Simulation summary

Ba$_{2}$NiPt$_{4}$Sb$_{3}$ (P$\bar{4}$m2)
functional: r2SCAN meta-GGA
magnetic moment per atom: 0.00 μ_B/atom

glassy Ti$_{0.35}$Al$_{0.34}$Hf$_{0.31}$O$_{x}$
functional: r²SCAN with HSE06's shift
remark: a learned potential made the glass
calculated Tauc bandgap E$_{g}$: 4.234 eV
index of refraction at 633 nm: 2.077

V$_{2}$ReMoS$_{8}$ (Pmm2), neutral Mo self-interstitial, 24-atom cell, μ$_{i}$ = μ$_{i}$(pure element)
functional: PET-OMat-S (machine-learned potential)
remark: doubtful: it includes the strain energy of another functional's geometry
ΔE$_{f}$: 2.29 eV

Fe2Co2Pt5Au3 (Cm)
functional: EAM (force field)
remark: without LO-TO splitting
highest Γ-point phonon frequency: 212 cm-1

YbIn$_{3}$ (Pm$\bar{3}$m)
functional: r2SCAN meta-GGA
n(In 5p) per atom summed over filled states: 1.9
mean energy of the filled indium 5p states measured from the Fermi level: -2.97 eV

BiGaTe (Cm)
functional: r²SCAN+rVV10
remark: without LO-TO splitting
highest Γ-point phonon frequency: 233 cm-1

BaSrLa$_{4}$O$_{8}$ (Pmc2$_{1}$)
functional: r²SCAN shifted to the HSE06 gap
refractive index along the a axis at 589 nm: 2.04
real part of the refractive index for E ∥ b at 589 nm: 2.03
n$_{c}$(589 nm): 2.01

As$_{2}$TeSe$_{2}$ (C2/m), negative charge carriers (e⁻)
functional: r²SCAN + spin-orbit coupling
remark: The undoped crystal's own electrons and holes change the coefficient by 10 μV/K or more up to 10¹⁹ per cm³ at 900 K, and the second set's often at heavier doping and lower temperature too. Those values hang on the gap, and on giving electrons and holes the same relaxation time. r2SCAN usually makes a gap too narrow. HSE06 gives these bands a gap of 0.91 eV
highest power factor normalised by the relaxation time at 300 K with a Seebeck coefficient of magnitude no less than 100 microvolts per K: 6.4 ×10¹⁰ W/(m K² s)
highest power factor normalised by the relaxation time at 600 K with a Seebeck coefficient of magnitude no less than 100 microvolts per K: 16 ×10¹⁰ W/(m K² s)